First-principles data

formula & space group & case & theory & remark & bulk modulus B$_{0}$ [GPa] \\
\hline
Mg$_{2}$BiLuO$_{6}$ & R3 & - & r2SCAN meta-GGA & - & 141 \\
TaZrB$_{4}$ & P6/mmm & - & r2SCAN meta-GGA & - & 278 \\
GaLa$_{4}$C & Cmc2$_{1}$ & - & r2SCAN meta-GGA & - & 39 \\
InSc$_{6}$N$_{7}$ & R-3 & - & DFT (PBEsol) & - & 207 \\
WSi$_{5}$C$_{6}$ & C222 & - & DFT (PBEsol) & - & 214 \\
LaMg2Ni9 & R-3m & - & r2SCAN meta-GGA & - & 140 \\
Cd$_{3}$TeSe$_{2}$ & Fdd2 & - & r2SCAN+rVV10 & - & 50 \\
SrSc2Ga4 & Immm & - & r2SCAN meta-GGA & - & 64 \\
half-Heusler CuMgSb & F-43m & - & r2SCAN meta-GGA & - & 75 \\
CrVB$_{2}$ & Amm2 & - & r2SCAN meta-GGA & - & 303 \\
InPt$_{2}$Pu$_{2}$ & P4/mbm & - & r2SCAN meta-GGA & - & 100 \\
BeHg$_{2}$SeTe$_{2}$ & P3m1 & - & DFT (PBEsol) & doubtful: the cell is unstable against strain in DFT & 46 \\
Bi$_{4}$AlIn$_{3}$ & P-43m & - & DFT (PBEsol) & - & 37 \\
LiNbO3-type SnMgO$_{3}$ & - & - & DFT (PBEsol) & - & 164 \\
Heusler GaNbNi$_{2}$ & - & - & r2SCAN meta-GGA & - & 204 \\
Ni$_{4}$Co$_{8}$Hf$_{3}$ & Fm-3m & - & r2SCAN meta-GGA & - & 185 \\
Tc2P & Pnma & - & r2SCAN meta-GGA & - & 271 \\
ScSeBr & Pmmn & - & r2SCAN+rVV10 & - & 29 \\
Zn$_{3}$Se$_{2}$Te & I-4m2 & - & Stillinger-Weber (force field) & - & 74 \\
Ni$_{2}$Ir$_{3}$Fe & Cmmm & using the FeCo$_{3}$Ni$_{2}$ cell parameters & DFT (PBEsol) & - & 622 \\
WPtNi2Al4 & R3m & - & SevenNet-0 (machine-learned potential) & - & 153 \\
Ge$_{2}$SiAs$_{3}$ & C2/m & - & r2SCAN+rVV10 & - & 33 \\
Al$_{2}$VTi$_{3}$N$_{2}$ & P3m1 & - & r2SCAN meta-GGA & - & 163 \\
Ga$_{3}$Pu & R-3m & - & r2SCAN meta-GGA & - & 75 \\